HSE06 with spin–orbit coupling run on LaNb3O9 [#11], hole carriers (remark: The holes are so heavy that they may hop rather than move in bands, which the calculation assumes) finished: Seebeck coefficient α for a doping density of 1e+18/cm³ at room temperature = 770 μV K⁻¹, Seebeck coefficient α for a doping density of 1e+19/cm³ at room temperature = 572 μV K⁻¹, Seebeck coefficient α for a doping density of 1e+20/cm³ at room temperature = 373 μV K⁻¹
r²SCAN run on Al3HfRu4 [#47] finished: reflection dip wavelength λ_dip = 640 nm, dip reflectivity R_dip = 33 %